Calculations on CaLa2Zn (P4/mmm) (+1.6% (100) biaxial strain, out-of-plane dimension fixed) with HSE06 (remark: without LO-TO splitting) yield a top optical phonon of 133 cm-1. With r2SCAN+rVV10, we obtain for C4H3N2O3PZn (P21/c) an elastic constant (C44) of 9.5 GPa, an elastic constant (C55) of 21.9 GPa, an elastic constant (C66) of 7.6 GPa, an elastic constant (C15) of 4.3 GPa, an elastic constant (C25) of 2.1 GPa and an elastic constant (C35) of 1.1 GPa.